DFT results

| Formula | Space group | System | Functional | Result |
|---|---|---|---|---|
| Ba$_2$ZrTiO$_6$ | #225 | at 600 K | r²SCAN | frequency ω at which the normalized cumulative κ$_L$ reaches 50% 111 1/cm; frequency ω at which the normalized cumulative κ$_L$ reaches 90% 284 1/cm |
| hexagonal Ga2S3 | P61 | at 300 K | r²SCAN | frequency ω at which the normalized cumulative κ$_L$ reaches 50% 40 1/cm; frequency ω at which the normalized cumulative κ$_L$ reaches 90% 73 1/cm |
| Co$_4$SnSe$_8$ | #216 | at 300 K | r²SCAN | frequency ω at which the normalized cumulative κ$_L$ reaches 50% 45 1/cm; frequency ω at which the normalized cumulative κ$_L$ reaches 90% 78 1/cm |
| SrBi2O6 | P63/mcm | at 300 K | r²SCAN | frequency ω at which the normalized cumulative κ$_L$ reaches 50% 46 1/cm; frequency ω at which the normalized cumulative κ$_L$ reaches 90% 164 1/cm |
| AgZnInF$_6$ | #163 | at 300 K | r²SCAN | frequency ω at which the normalized cumulative κ$_L$ reaches 50% 39 1/cm; frequency ω at which the normalized cumulative κ$_L$ reaches 90% 187 1/cm |
| Mg$_{14}$CoVO$_{16}$ | #123 | at 300 K | r²SCAN+U | frequency ω at which the normalized cumulative κ$_L$ reaches 50% 93 1/cm; frequency ω at which the normalized cumulative κ$_L$ reaches 90% 318 1/cm |
| beta-Li2SO4 | P21/c | at 300 K | r²SCAN | frequency ω at which the normalized cumulative κ$_L$ reaches 90% 162 1/cm |
| Ba$_3$AgBiO$_6$ | #167 | at 300 K | r²SCAN | frequency ω at which the normalized cumulative κ$_L$ reaches 50% 37 1/cm; frequency ω at which the normalized cumulative κ$_L$ reaches 90% 179 1/cm |
| CuFeCr$_4$Se$_8$ | #216 | at 600 K | r²SCAN | frequency ω at which the normalized cumulative κ$_L$ reaches 50% 46 1/cm; frequency ω at which the normalized cumulative κ$_L$ reaches 90% 91 1/cm |
| TiTa$_2$O$_6$ | #136 | at 300 K | r²SCAN+U | frequency ω at which the normalized cumulative κ$_L$ reaches 50% 77 1/cm; frequency ω at which the normalized cumulative κ$_L$ reaches 90% 232 1/cm |
| CuRuF6 | P-1 | at 300 K | r²SCAN | frequency ω at which the normalized cumulative κ$_L$ reaches 50% 61 1/cm; frequency ω at which the normalized cumulative κ$_L$ reaches 90% 175 1/cm |
| K$_4$Al$_3$Si$_3$O$_{12}$Cl | #218 | at 600 K | r²SCAN | frequency ω at which the normalized cumulative κ$_L$ reaches 50% 51 1/cm; frequency ω at which the normalized cumulative κ$_L$ reaches 90% 461 1/cm |
| BaAl2SnS6 | C2/c | at 300 K | r²SCAN+rVV10 | frequency ω at which the normalized cumulative κ$_L$ reaches 50% 36 1/cm; frequency ω at which the normalized cumulative κ$_L$ reaches 90% 123 1/cm |
| BiScO$_3$ | #161 | at 300 K | r²SCAN | frequency ω at which the normalized cumulative κ$_L$ reaches 50% 45 1/cm; frequency ω at which the normalized cumulative κ$_L$ reaches 90% 209 1/cm |
| BaSn$_2$S$_3$ | #11 | at 300 K | r²SCAN+rVV10 | frequency ω at which the normalized cumulative κ$_L$ reaches 50% 24 1/cm; frequency ω at which the normalized cumulative κ$_L$ reaches 90% 75 1/cm |
| MnSiN2 | Pna21 | at 600 K | r²SCAN | frequency ω at which the normalized cumulative κ$_L$ reaches 50% 75 1/cm; frequency ω at which the normalized cumulative κ$_L$ reaches 90% 148 1/cm |